First-principles data

Crystal  Space group  Theory  Remark  Result
Cr5ScTe9  P-3, No. 147  r²SCAN+rVV10  the magnetic order is undecided  total magnetic moment per formula unit 6.09 μB
MoRe2S4Se2  P-6m2, No. 187  rVV10  -  magnetic moment 0.3 μB per formula unit
HfNi3Si2  C2/m  DFT (r2SCAN)  -  total spin moment per formula unit 0.00 μB
TlLi3O2  R-3m, No. 166  r²SCANh  -  total magnetic moment 0.00 μB per formula unit
Heusler AlMnPd2  Fm-3m, No. 225  DFT (r2SCAN)  -  magnetic moment per formula unit 4.37 μB
ScCeO3  Pnma, No. 62  r²SCAN+U  -  net magnetic moment 0.00 μB per formula unit
demicheleite-(Cl) (BiSCl)  Pnma, No. 62  HSE06+D3  -  net moment 0.00 μB/formula unit
AgAu3Ti2  P4mm, No. 99  hybrid DFT (HSE06)  another spin order may be lower  magnetic moment 1.29 μB per formula unit
Fe2WNb3  P4/mmm, No. 123  AM05  another spin order may be lower  net magnetic moment 1.58 μB/formula unit
Cs4BaAs2  P42/mcm  r²SCAN+rVV10  -  net moment per formula unit 0.00 μB
Ga2SeS  R3m  HSE06+D3  -  total spin moment per formula unit 0.00 μB
orthorhombic CrB  -  r²SCAN-L  -  total spin moment 0.00 μB per formula unit
Fe2SiO6  P312, No. 149  r²SCAN+U  -  total magnetic moment per formula unit 0.00 μB
In6BeAs4Se4  F-43m, No. 216  r²SCAN+rVV10  -  magnetic moment 0.00 μB/formula unit
Zr4Hg2N3  R-3m, No. 166  DFT-PBEsol  -  total magnetic moment per formula unit 0.00 μB
PtZrVS6  P3m1, No. 156  rVV10+SOC  another spin order may be lower  net moment per formula unit 1.06 μB
TiFe2O4  C2/m, No. 12  hybrid DFT (HSE06)  the magnetic order is undecided  total spin moment 8.00 μB per formula unit
cubic perovskite CsCdBr3  Pm-3m  r²SCAN+rVV10  -  net magnetic moment per f.u. 0.00 μ_B
VCrC  P21212  DFT (r2SCAN)  the magnetic order is undecided  total spin moment per formula unit 0.00 μB
PbGe3Te4  R3m  r²SCAN+rVV10  -  total spin moment per formula unit 0.00 μB
Ru2VGe  P4/mmm  DFT (r2SCAN)  -  magnetic moment 0.00 μB per formula unit
PtAg2O2  Immm, No. 71  HSE06+D3  -  net magnetic moment per f.u. 0.00 μ_B
InTaS2  R3m  DFT (r2SCAN)  -  total spin moment per formula unit 0.00 μB
CrInFe2S6  P-1, No. 2  DFT (r2SCAN)  the magnetic order is undecided  magnetic moment 3.0 μB per formula unit
Pd3Ca2B  R-3m, No. 166  DFT (r2SCAN)  -  net moment 0.00 μB/formula unit
SnCu6  P-3, No. 147  DFT (r2SCAN)  -  total magnetic moment 0.00 μB per formula unit
VO3H  C2, No. 5  r²SCAN+rVV10  -  total spin moment per formula unit 0.00 μB
PaAl2  I41/amd  DFT (r2SCAN)  -  total magnetic moment per formula unit 0.00 μB
PbVO2  R-3m, No. 166  hybrid DFT (HSE06)  another spin order may be lower  net magnetic moment 1.96 μB/formula unit
V3MoCu2O8  C2/m  PBE+U  another spin order may be lower  net moment per formula unit 0.99 μB
GeH4  Imm2, No. 44  r²SCAN+rVV10  -  net moment per formula unit 0.00 μB
NbAs2  C2/m, No. 12  DFT-PBE  -  magnetic moment 0.00 μB per formula unit